Calculated properties

## tetragonal Al3Au4Ca2Sn (space group No. 115)
r2SCAN results
average Ca Bader charge: 1.45 e
average Au Bader charge: -1.96 e
average Al Bader charge: 1.58 e
average Sn Bader charge: 0.18 e

## layered perovskite La2Na2O10Ti3
r2SCAN results
average Na Bader charge: 0.89 e
average La Bader charge: 2.18 e
average Ti Bader charge: 2.30 e
average O Bader charge: -1.30 e

## trigonal Cs3O14Ta5 (space group No. 157)
r2SCAN results
average Cs Bader charge: 0.90 e
average Ta Bader charge: 2.87 e
average O Bader charge: -1.22 e

## orthorhombic AuK2Se4Ta (space group No. 70)
r2SCAN+rVV10 results
average K Bader charge: 0.83 e
average Au Bader charge: -0.14 e
average Ta Bader charge: 1.76 e
average Se Bader charge: -0.82 e

## tetragonal Cl6OsRb2 (space group No. 139)
r2SCAN+rVV10 results
average Rb Bader charge: 0.88 e
average Os Bader charge: 1.52 e
average Cl Bader charge: -0.54 e

## orthorhombic CrMo2 (space group No. 63)
r2SCAN results
average Mo Bader charge: -0.12 e
average Cr Bader charge: 0.24 e

## cubic Hf3NTa3 (space group No. 227)
r2SCAN results
average Hf Bader charge: 1.26 e
average Ta Bader charge: -0.62 e
average N Bader charge: -1.92 e

## tetragonal Au2InLa5 (space group No. 140)
r2SCAN results
average La Bader charge: 1.12 e
average Au Bader charge: -1.84 e
average In Bader charge: -1.92 e

## monoclinic NiPdTe4 (space group No. 10)
r2SCAN+rVV10 results
average Ni Bader charge: 0.09 e
average Pd Bader charge: -0.18 e
average Te Bader charge: 0.02 e

## monoclinic F8Fr2Sb (space group No. 12)
r2SCAN results
average Fr Bader charge: 0.97 e
average Sb Bader charge: 3.40 e
average F Bader charge: -0.67 e

## cubic Sb3Sc4 (space group No. 220)
r2SCAN results
average Sc Bader charge: 1.40 e
average Sb Bader charge: -1.87 e

## monoclinic B2Ba2ClLuO6 (space group No. 11)
r2SCAN results
average Ba Bader charge: 1.62 e
average Lu Bader charge: 2.28 e
average B Bader charge: 2.40 e
average O Bader charge: -1.58 e
average Cl Bader charge: -0.83 e

## tetragonal C2Cr2La (space group No. 139)
r2SCAN results
average La Bader charge: 1.49 e
average Cr Bader charge: 0.95 e
average C Bader charge: -1.70 e

## orthorhombic BaCa2Rh (space group No. 63)
r2SCAN results
average Ba Bader charge: 0.77 e
average Ca Bader charge: 0.89 e
average Rh Bader charge: -2.56 e

## hexagonal barium monotelluride (space group No. 194)
r2SCAN+rVV10 results
average Ba Bader charge: 1.40 e
average Te Bader charge: -1.40 e

## triclinic Au3FePd8 (space group No. 2)
r2SCAN results
average Fe Bader charge: 0.91 e
average Pd Bader charge: -0.05 e
average Au Bader charge: -0.18 e

## monoclinic K2Se3Si (space group No. 12)
r2SCAN+rVV10 results
average K Bader charge: 0.83 e
average Si Bader charge: 2.24 e
average Se Bader charge: -1.30 e

## BaTaO3 (space group Pm-3m)
r2SCAN results
average Ba Bader charge: 1.55 e
average Ta Bader charge: 2.59 e
average O Bader charge: -1.38 e

## RbLiGaI3 (space group P21/m)
r2SCAN+rVV10 results
average Rb Bader charge: 0.83 e
average Li Bader charge: 0.89 e
average Ga Bader charge: 0.55 e
average I Bader charge: -0.76 e

## orthorhombic GeP2Sc4 (space group No. 63)
r2SCAN results
average Sc Bader charge: 1.53 e
average Ge Bader charge: -2.12 e
average P Bader charge: -2.00 e

## monoclinic CaGe2O7V (space group No. 5)
r2SCAN+U results
average Ca Bader charge: 1.63 e
average Ge Bader charge: 2.49 e
average V Bader charge: 2.29 e
average O Bader charge: -1.27 e

## rhombohedral MgO6PtSr3 (space group No. 167)
r2SCAN results
average Sr Bader charge: 1.59 e
average Mg Bader charge: 1.74 e
average Pt Bader charge: 1.42 e
average O Bader charge: -1.32 e

## monoclinic Br4Cl2K2V (space group No. 12)
r2SCAN+U+rVV10 results
average K Bader charge: 0.87 e
average V Bader charge: 1.83 e
average Br Bader charge: -0.60 e
average Cl Bader charge: -0.58 e

## cubic CTa3Zn3 (space group No. 227)
r2SCAN results
average Ta Bader charge: 1.08 e
average Zn Bader charge: -0.37 e
average C Bader charge: -2.14 e